Calculated properties

HfTiSe4 (P2/m), free carriers (electrons) by HSE06+SOC => thermopower at 300 K for a doping level of 1e+18 cm⁻³ -525 μV/K, thermopower at 300 K for a doping level of 1e+19 cm⁻³ -349 μV/K, thermopower at 300 K for a doping level of 1e+20 cm⁻³ -182 μV/K, thermopower at 300 K for a doping level of 1e+21 cm⁻³ -77 μV/K
ZnVO3F (P21/m), free carriers (electrons) by HSE06+SOC => thermopower at 300 K for a doping level of 1e+18 cm⁻³ -696 μV/K, thermopower at 300 K for a doping level of 1e+19 cm⁻³ -498 μV/K, thermopower at 300 K for a doping level of 1e+20 cm⁻³ -303 μV/K, thermopower at 300 K for a doping level of 1e+21 cm⁻³ -134 μV/K
PbTiO4 (I41md), electrons by r²SCAN+SOC => thermopower at 300 K for a doping level of 1e+18 cm⁻³ -473 μV/K, thermopower at 300 K for a doping level of 1e+19 cm⁻³ -281 μV/K, thermopower at 300 K for a doping level of 1e+20 cm⁻³ -117 μV/K, thermopower at 300 K for a doping level of 1e+21 cm⁻³ -35 μV/K
Sn2(PO4)Cl (Ama2), holes by HSE06+SOC => thermopower at 300 K for a doping level of 1e+18 cm⁻³ 459 μV/K, thermopower at 300 K for a doping level of 1e+19 cm⁻³ 267 μV/K, thermopower at 300 K for a doping level of 1e+20 cm⁻³ 123 μV/K, thermopower at 300 K for a doping level of 1e+21 cm⁻³ 52 μV/K